DFT results

Calculations on CsSi3As3 [Pbam] with r2SCAN+rVV10 yield a V/N of 27.3 A^3/atom. Calculations on the SiC2N4 (111)/SrCaGe (001) interface with r2SCAN+rVV10 with HSE06 band edges yield a ΔE_v (film relative to the substrate) of -3.84 eV and a ΔE_c (film relative to the substrate) of 0.87 eV. With r2SCAN, we obtain for As3 Ca3 Ir2 [Cmcm] a partial DOS of Ca 3d states at E_F per eV and Ca atom of 0.28, a partial DOS of Ir 5d states at E_F per eV and Ir atom of 0.65, a partial DOS of As 4s states at E_F per eV and As atom of 0.026 and a partial DOS of As 4p states at E_F per eV and As atom of 0.37. Calculations on Al1 N3 Y4 [P6_3/mmc] with r2SCAN yield a density ρ of 5.05 g/cm³, an energy relative to competing phases of 86 meV per atom, a cohesive energy per atom of 5.82 eV per atom and a Fermi-level density of states of 0.25 per eV per atom. Calculations on Li2 O8 Sb1 V3 [R-3m] with r2SCAN+U yield a basal-plane hole effective mass of 14 m_0. Calculations on Y6ReO12 [R-3] with r2SCAN shifted to the HSE06 gap yield a calculated onset–gap separation (E_onset − E_gap) of 0.13 eV, a direct optical absorption onset E_onset at 10 μm⁻¹ of 4.09 eV, a 589 nm absorption coefficient due to k-conserving transitions of 0.00 per μm and a η_max of an ideal 0.5 μm thick solar cell (direct transitions only) of 7.2 %. Calculations on Al1 O8 Re1 W1 [P3m1] with r2SCAN+rVV10 yield a V/N of 14.2 A^3/atom. Calculations on Ag3 Ba2 In5 [P-4m2] with r2SCAN yield a spectral extent of optical hyperbolicity of 0.00 eV and a mean imaginary part of the interband dielectric function from 800 to 2500 nm of 33. Calculations on Al3 Nd1 Ni2 [P6/mmm] with r2SCAN yield a G of 72.4 GPa, a modulus of elasticity of 180 GPa, a Poisson ratio of 0.24, a density ρ of 5.81 g/cm³, a hydrostatic bulk modulus of 117 GPa and an elastic anisotropy index Aᵁ of 0.06. Calculations on NaTlIn2Cl4 [P2/m] with r2SCAN+rVV10 yield a calculated smallest valence-to-conduction band gap at the same k-point of 1.482 eV. Calculations on Rh1 Sc1 Te1 [F-43m] ((001) plane strained biaxially by +1.5%) with r2SCAN (remark: without LO-TO splitting) yield a top zone-centre optical mode of 229 1/cm. Calculations on Au1 Mo5 Ta6 [Immm] with r2SCAN yield a number of electrons in occupied 5d states per Ta atom of 3.9, a barycentre of the filled part of the Ta 5d band referenced to the Fermi energy of -2.39 eV, a number of electrons in occupied 4d states per Mo atom of 5.4, a barycentre of the filled part of the Mo 4d band referenced to the Fermi energy of -2.21 eV, a number of electrons in occupied 5d states per Au atom of 9.4 and a barycentre of the filled part of the Au 5d band referenced to the Fermi energy of -6.03 eV. Calculations on Ge1 La6 Zn5 [Cmmm] with r2SCAN yield an absorptive part of the interband relative permittivity at 0.5 eV of 61, an absorptive part of the interband relative permittivity at 0.75 eV of 34, an absorptive part of the interband relative permittivity at 1 eV of 38, an absorptive part of the interband relative permittivity at 1.25 eV of 37, an absorptive part of the interband relative permittivity at 1.5 eV of 31 and an absorptive part of the interband relative permittivity at 2 eV of 21. With r2SCAN+U, we obtain for Cu2 O11 Ta4 [C2] a net spin moment of 0.00 μB/atom. Calculations on wurtzite-derived Zn2PN3 (geometry: r2SCAN) with G0W0@PBE yield a calculated smallest direct gap of 5.02 eV. Calculations on titanium at the tantalum position in Ca1 O21 P6 Ta2 [C2/m] (Wyckoff position 4g (0, 0.24, 0)) with r2SCAN with HSE06 band edges (remark: further charges may be stable) yield a 0–0 transition energy for electron capture starting from charge state 0 of 3.03 eV, a relaxation energy for electron capture in charge state 0 of 1.37 eV, a mean energy of the phonons coupled to electron capture by a center of charge 0 of 92 meV, a lower bound on the Huang–Rhys factor S for electron capture in charge state 0 of 15.0, a classical barrier height E_b for radiationless electron capture at defect charge 0 of 0.50 eV and an emission maximum assuming radiative electron capture by a center of charge 0 of 1.66 eV.